Compound & Space group & Method & Remark & Formation energy [eV/atom] & experiment \\
\hline
RuP2 & Immm & DFT (PBEsol) & - & -0.31 & - \\
In$_{2}$AlAs$_{2}$Sb & I$\bar{4}$m2 & r2SCAN meta-GGA & - & -0.36 & - \\
ordered Bi$_{2}$Te$_{1.5}$Se$_{1.5}$ & R3m & r2SCAN+D4 & - & -0.37 & - \\
ZrTa$_{2}$C$_{3}$ & I4/mmm & DFT-LDA & - & -0.76 & - \\
LiMnGeF$_{7}$ & C2 & r2SCAN+rVV10 & - & -2.88 & - \\
Al2B3O6N & P63mc & r2SCAN meta-GGA & - & -2.56 & - \\
Rb2TlMgF6 & Fm-3m & r2SCAN+U & - & -2.91 & - \\
TaTi$_{3}$C$_{4}$ & Pm$\bar{3}$m & DFT (PBEsol) & - & -0.91 & - \\
RbHTe & R3m & DFT (PBEsol) & - & -0.50 & - \\
4H-GaN & - & r2SCAN+rVV10 & - & -0.71 & - \\
ordered Sc$_{0.5}$Al$_{0.5}$N & P$\bar{4}$m2 & DFT-LDA & doubtful: it includes the strain energy of another functional's geometry & -1.77 & - \\
BaZn$_{2}$Sb$_{2}$ & I4/mmm & r2SCAN meta-GGA & - & -0.62 & - \\
Li5Mn2O2F5 & I4/mmm & r2SCAN+U & - & -2.79 & - \\
L12 Pd3Sn & Pm-3m & r2SCAN meta-GGA & - & -0.50 & - \\
Sr$_{2}$HfGeO$_{6}$ & I4/m & r2SCAN meta-GGA & - & -3.08 & - \\
BaWO$_{4}$ & P6$_{2}$22 & r2SCAN meta-GGA & - & -2.80 & BaWO4 (I41/a): formation enthalpy -407 kcal/mol, or -2.94 eV/atom (298 K) \\
MgNiO$_{3}$ & P6$_{3}$22 & r2SCAN+U & - & -1.62 & - \\
NiOsO$_{4}$ & Cmcm & r2SCAN meta-GGA & - & -0.99 & - \\
L21 ScNi$_{2}$Ga & - & r2SCAN meta-GGA & - & -0.56 & - \\
LaYBrCl$_{2}$ & C2/m & r2SCAN meta-GGA & - & -2.04 & - \\
PdIn$_{2}$Te$_{3}$ & P$\bar{3}$m1 & DFT (PBEsol) & - & -0.29 & - \\
CsFePdF$_{6}$ & Imma & r2SCAN+U & - & -2.38 & - \\
LiVF$_{3}$ & P6$_{3}$22 & r2SCAN+U & - & -3.05 & - \\
olivine-type Ca$_{2}$GeS$_{4}$ & - & r2SCAN+rVV10 & - & -1.61 & - \\